Q: What does r²SCAN give for MnIr$_4$Ga$_3$ (space group I4/mmm)?
A: The Mn-site μ$_{spin}$ magnitude (incl. SOC) is 3.86 Bohr magnetons, the Ir-site μ$_{spin}$ magnitude (incl. SOC) is 0.16 Bohr magnetons and the net spin moment μ$_S$ from a spin-orbit calculation is 4.52 μB per formula unit.